compound & symmetry & theory & remark & result \\
\hline
trigonal Pt$_{2}$Zr$_{3}$ & P$\bar{3}$m1 & HSE06 & - & volume of the conventional unit cell 107.8 Å³; number of atoms in the cell 5 \\
rhombohedral barium metatitanate & R3m & WC & - & volume of the unit cell (hexagonal axes, Z = 3) 191.0 Å³ \\
trigonal PSe & P$\bar{3}$m1 & PET-OMat-S+D3(BJ) (machine-learned potential) & - & unit cell volume 233.8 Å³; number of atoms in the cell 12 \\
Rb2CoFeS4 & Fddd & r2SCAN+rVV10 & - & unit cell volume (64 atoms) 1634 Å³ \\
orthorhombic MoCrO$_{4}$ & Cmmm & r2SCAN+U & - & cell volume (12 atoms) 127.0 Å³; volume per atom 10.58 Å³ \\
KTiSe2 & C2/c & r²SCAN & - & unit cell volume 494.9 Å³; number of atoms in the cell 16; volume per atom 30.93 Å³ \\
monoclinic Sb$_{4}$Se$_{2}$S$_{3}$ & C2/c & rev-vdW-DF2 & - & cell volume V 1066 Å³; number of formula units Z 4; volume per atom 29.61 Å³ \\
rhombohedral BiSnAu$_{3}$Cs$_{2}$ & R3m & r²SCAN & - & unit cell volume (hexagonal axes) 808.3 Å³; number of atoms in the cell 21 \\
(H3O)2UF6 & C2/m & r2SCAN+rVV10 & - & conventional cell volume 336.9 Å³; number of atoms in the cell 30 \\
B2 PdAl & Pm$\bar{3}$m & PET-MAD-S 1.6 (machine-learned potential) & - & unit cell volume (Z = 1) 28.41 Å³ \\
rhombohedral Al$_{12}$Ga$_{4}$GeAs$_{15}$ & R3m & r²SCAN & - & conventional cell volume (hexagonal axes, Z = 3) 2202 Å³; volume per atom 22.94 Å³ \\
rhombohedral Ga$_{5}$N$_{4}$P & R3m & GFN1-xTB (tight binding) & - & unit cell volume (hexagonal axes) 449.2 Å³; number of atoms in the cell 30 \\
orthorhombic Si$_{7}$N$_{8}$ & Imm2 & r²SCAN & - & volume of the unit cell (Z = 2) 352.8 Å³; volume per atom 11.76 Å³ \\
hexagonal gold monocyanide & P6mm & SevenNet-l3i5+D3(BJ) (machine-learned potential) & - & volume of the unit cell (Z = 1) 50.85 Å³; volume per atom 16.95 Å³ \\
orthorhombic Ca$_{2}$PF & Pmmn & r²SCAN & - & cell volume 169.6 Å³; number of atoms in the cell 8 \\
rhombohedral Co$_{8}$VY$_{3}$ & R3m & r²SCAN & doubtful & cell volume (hexagonal axes, Z = 3) 530.6 Å³ \\
hexagonal Au$_{5}$Ba & P6/mmm & rSCAN & - & unit cell volume (Z = 1) 134.4 Å³ \\
MgCd2Zn5Se8 & P3m1 & r²SCAN & - & volume of the conventional unit cell (16 atoms) 394.3 Å³ \\
orthorhombic RuTa$_{2}$ & Fmmm & optB86b-vdW & - & conventional cell volume 197.5 Å³; number of atoms in the cell 12; volume per atom 16.46 Å³ \\
MnPd3Ni12 & P4/mmm & PBEsol & - & unit cell volume (16 atoms) 181.8 Å³ \\
monoclinic TiZr$_{3}$P$_{2}$Te$_{4}$ & Pm & r2SCAN+D3(BJ) & - & unit cell volume 242.6 Å³; number of formula units Z 1 \\
tetragonal ZrSc$_{2}$Mg$_{2}$ & I4/mmm & SevenNet-l3i5 (machine-learned potential) & doubtful: it relaxed to a cell whose proportions differ from the given one's by over 8% & unit cell volume 243.6 Å³; number of atoms in the cell 10 \\
Ti2Br4ICl & Pm & rVV10 & - & cell volume (8 atoms) 231.9 Å³; volume per atom 28.98 Å³ \\
rhombohedral lead(II) titanate & R3m & PBE & - & unit cell volume (hexagonal axes) 195.3 Å³; number of atoms in the cell 15; volume per atom 13.02 Å³ \\